| Crystal | Symmetry | Method | Band strength A of the most intense infrared absorption [km/mol per formula unit] | Summed intensity of all IR-active modes per unit volume [km/mol per Å³] | Strength of the most intense infrared absorption line normalised to the summed strength of all lines [%] | Maximum zone-center phonon frequency without the nonanalytic correction [cm^-1] |
|---|---|---|---|---|---|---|
| copper cadmium oxide Cu₃CdO₄ | Pm-3n, No. 223 | r²SCAN+U | 1860 | 43.28 | 50 | 562 |